[r2SCAN+rVV10 shifted to the HSE06 gap] Ca5Ge2Te2 (Cmce): refractive index at 589 nm (along a) = 4.07, refractive index at 589 nm (along b) = 3.96, refractive index at 589 nm (along c) = 4.10
[r²SCAN] MnNi6Ge(001) slab (P4/mmm), top layer MnNi2Ge, then 4 Ni: work function = 4.5 eV
[r²SCAN] Ba2RuO2Se2 (C2/m), calculated at 600 K: lattice thermal conductivity = 2.2 W/(m K), isotopically pure lattice thermal conductivity = 2.2 W/(m K), lattice thermal conductivity in 100 nm grains = 1.7 W/(m K), lattice thermal diffusivity = 1.2 mm²/s, isochoric heat capacity = 1.81 MJ/(m³ K), heat capacity weighted anharmonic linewidth percent of frequency = 3.6
[r²SCAN] NaSr4Sb3O12 (P2_1/c): static dielectric constant = 18 [experimental value: NaSr4Sb3O12 (cubic): static permittivity = 8.36 (at 1 MHz)]
[r²SCAN] HfNb4Mo5 (P4/mmm): bulk modulus = 209 GPa
[r²SCAN] IrPdZnSn (I-4m2): volume = 16 Å³/atom
[HSE06] In2Al3P2Sb3 (R3m): calculated band gap = 0.4 eV
[r²SCAN] amorphous Mo33Ta8W59 alloy (remark: a learned potential made the glass; some cells are partly ordered): harmonic heat capacity (100 K) = 0.112 J/(g K), harmonic heat capacity (150 K) = 0.135 J/(g K), harmonic heat capacity (200 K) = 0.146 J/(g K), harmonic heat capacity (250 K) = 0.151 J/(g K), harmonic heat capacity (300 K) = 0.154 J/(g K), harmonic heat capacity (400 K) = 0.157 J/(g K)
[r2SCAN+rVV10] a-Si0.94Zr0.06OxNy (N/(N+O) = 0.28) (remark: a learned potential made the glass): Cahill-Pohl minimum thermal conductivity at 300 K = 1.2 W/(m K), Cahill-Pohl minimum thermal conductivity at high temperature = 1.5 W/(m K), longitudinal speed of sound = 6.90 km/s, transverse speed of sound = 4.04 km/s
[HSE06 + SOC] Mg2SnO4 (Pbam), holes: highest power factor over relaxation time (300 K) = 28 ×10¹⁰ W/(m K² s), highest power factor over relaxation time (600 K) = 58 ×10¹⁰ W/(m K² s), highest power factor over relaxation time (900 K) = 69 ×10¹⁰ W/(m K² s)
[PBEsol] Mg3TaPd4(110) slab (P4/mmm), 10.3 Å slab (remark: doubtful): density of states within about 0.2 eV of the Fermi level = 0.473 states/eV per atom
[Boltzmann equation in the hybrid HSE06] MgHg4Te5 (I-4m2) (remark: k-mesh untested): ratio of the best direction's lattice thermal conductivity to the worst's at 300 K by the Boltzmann equation in HSE06 = 1.29, lattice thermal conductivity in its worst direction at 300 K by the Boltzmann equation in HSE06 = 0.86 W/(m K), mean lattice thermal conductivity at 300 K by the Boltzmann equation in HSE06 = 1.03 W/(m K), mean lattice thermal conductivity in HSE06 at 300 K in grains of 20 nm = 0.439 W/(m K)
[rVV10] filled skutterudite CeFe4P12 (Im-3): bulk modulus = 144 GPa [experimental value: bulk modulus = 162 GPa (filled skutterudite, high-pressure X-ray diffraction)]
[r²SCAN] BaRh2B2 (Fddd): states at the Fermi level = 0.23 per eV per atom
[r2SCAN+rVV10] Tl2AgGeCl5 (Cmc2_1): field gradient Vzz (Ag) = 7.99 ×10²¹ V/m², field gradient's asymmetry (Ag) = 0.46, field gradient Vzz (Ge) = -9.25 ×10²¹ V/m², field gradient's asymmetry (Ge) = 0.18, quadrupole coupling size (Ge) = 43.9 MHz, highest NQR line (Ge) = 7.29 MHz
[r2SCAN + SOC] Li8SnO6 (R-3), CB electrons: highest power factor over relaxation time (300 K) = 3.2 ×10¹⁰ W/(m K² s), highest power factor over relaxation time (600 K) = 8.9 ×10¹⁰ W/(m K² s), highest power factor over relaxation time (900 K) = 16 ×10¹⁰ W/(m K² s)